Computed values

r²SCAN+U run on K3Mn2Cl2F5 (I4/mmm) finished: ΔE_hull = 0.0 meV/atom, density = 3.02 g/cc
DFT-HSE06 run on ZnTeO₄ (Pnc2, #30) finished: calculated band-gap energy = 2.3 eV